rhombohedral C3H12GaN (space group R3m, #160)
functional: PET-OMAD-S+D3(BJ) (machine-learned potential)
unit cell volume (hexagonal axes): 448.3 Å³
number of atoms in the cell: 51

rutile-type silica
functional: AM05
unit cell volume: 47.19 Å³
number of atoms in the cell: 6
volume per atom: 7.865 Å³

AgTlSnCl5F (space group P1)
functional: r²SCAN+rVV10+SOC
volume of the unit cell (9 atoms): 231.0 Å³

cubic EuAu3 (space group Fm-3m, #225)
functional: PET-OMat-S (machine-learned potential)
unit cell volume: 350.9 Å³
number of formula units Z: 4

BeScAlSe4 (space group I-4)
functional: PET-OMAD-S (machine-learned potential)
volume of the unit cell (14 atoms): 335.3 Å³
volume per atom: 23.95 Å³

orthorhombic La4RhZn3 (space group Pmm2, #25)
functional: PBEsol
volume of the unit cell: 200.3 Å³
number of atoms in the cell: 8

monoclinic WIr3Si4 (space group P21/m, #11)
functional: r²SCAN
unit-cell volume (Z = 2): 233.8 Å³
volume per atom: 14.61 Å³

L12 MnNi3
functional: PBEsol
conventional cell volume (4 atoms): 43.04 Å³

trigonal Sn3Zr3C4Ge2 (space group P3m1, #156)
functional: LDA
volume of the conventional unit cell (12 atoms): 226.8 Å³

Hg3SI (space group Pm-3m)
functional: PBE
remark: doubtful
cell volume V: 157.7 Å³
number of atoms in the cell: 5

Li2Ag3F6 (space group C2/m)
functional: PBEsol
volume of the unit cell (22 atoms): 264.9 Å³
volume per atom: 12.04 Å³

NaPS2 (space group Cc)
functional: r²SCAN
unit cell volume (16 atoms): 368.7 Å³